Computed values

crystal; space group; measured; method; result
Na₂Si₂S₅; Cmcm; Na2Si2S5 (orthorhombic): density 2.09 g/cm³ (experimental density); r²SCAN+rVV10; "density 2.13 g/cm³; energy relative to the most stable decomposition products -16 meV atom⁻¹; crystal binding energy relative to isolated atoms 4.09 eV per atom"
CrPd15In4; P4/mmm; -; r2SCAN meta-GGA; N(EF) 0.74 per eV per atom